First-principles data

ZrHfN2 (P4/mmm)
functional: PBEsol
unit cell volume: 46.25 Å³
number of formula units Z: 1